Simulation summary

SrCaMg2In4 (R-3m) by r²SCAN -> interband ε2 (0.5 eV) 41, interband ε2 (0.75 eV) 30, interband ε2 (1 eV) 49, interband ε2 (1.25 eV) 46, interband ε2 (1.5 eV) 32, interband ε2 (2 eV) 25
ZnAlAsSe (R3m) by HSE06 -> complexity factor of the electrons in HSE06 1, electron mass in HSE06, in the lightest direction 0.14 mₑ, electron mass in HSE06, in the heaviest direction 0.16 mₑ, least vertical distance from the electrons' band to the next, near its edge, in HSE06 0.81 eV, assured complexity factor of the electrons in HSE06 1, assured density-of-states mass of the electrons in HSE06 0.15 mₑ
Sc3CrO6 (R-3) by GGA-PBE -> highest phonon at Γ with LO-TO splitting 692 cm⁻¹
Sr5LaTe6 (C2/m) by r2SCAN+rVV10 -> electrons per atom (filled shells, La 5d) 2.1, electrons per atom (filled shells, La 4f) 0.2, band centre from the Fermi level (filled shells, La 4f) -3.02 eV, electrons per atom (filled shells, Te 5s) 1.8, band centre from the Fermi level (filled shells, Te 5s) -12.12 eV, electrons per atom (filled shells, Te 5p) 5.2
MgCoGe(1 0 0) (P4/nmm), 9.6 Å slab by GGA-PBEsol -> density of states within about 0.2 eV of the Fermi level 0.861 states/eV per atom
MnNiGe (P-62m) by r²SCAN -> mean Bader basin volume (Mn) 11.4 Å³, mean Bader basin volume (Ni) 12.5 Å³, mean Bader basin volume (Ge) 15.8 Å³
Sc2CoIr5B2 (P4/mbm), 193Ir Mössbauer resonance by r²SCAN -> mean isomer shift against Ir metal 0.06 mm/s
Ta2Se3(10-1)/Cs2PtCl6(100) interface by r2SCAN+rVV10 (remark: this method failed a lab check: work of separation) -> work of separation 0.180 J/m²
Al4S4TeSe (Cm) by rev-vdW-DF2 -> electron effective mass 0.60 m_e
Na2Sr(CO3)2 (R-3) by r²SCAN -> electron effective mass 0.63 m_e
Hf2AsP (R3m) by TASK -> density of states within about 0.2 eV of the Fermi level 0.110 states/eV per atom
alpha-Sr3(PO4)2 (R-3m), temperature: 300 by HSE06 -> lattice thermal conductivity along c at 300 K by the Boltzmann equation in HSE06 1.72 W/(m K)